DFT results

Task: estimate the HSE06 hybrid DFT result for Sc2GaN3 (P-3m1) (on the lattice of Sc2InN3).
Answer: theoretical band gap 1.95 eV

Q: What does r²SCAN+U give for KTi(SO4)2·H2O (P21/m)?
A: The theoretical band gap is 2.20 eV.

Task: estimate the HSE06 hybrid DFT result for AuYAs (P6_3/mmc, No. 194).
Answer: theoretical band gap 0.00 eV

Task: estimate the r2SCAN meta-GGA result for Bi5Pr4Li2Rb4 (P-3m1, No. 164) (remark: 4f levels left out).
Answer: theoretical band gap 0.00 eV

Q: What does r2SCAN meta-GGA give for Cd5Na3K2O5F5 (P4mm, No. 99)?
A: The theoretical band gap is 0.61 eV.

Q: What does r²SCAN0 give for ZnTe (F-43m)?
A: The theoretical band gap is 3.35 eV.
In experiments on it, the band gap is 2.25 eV (zinc blende).

Task: estimate the HSE06 hybrid DFT result for HgPb3Br6 (C2/m, No. 12).
Answer: theoretical band gap 2.30 eV

Task: estimate the HSE06 hybrid DFT result for PtGeTe (P213).
Answer: theoretical band gap 0.53 eV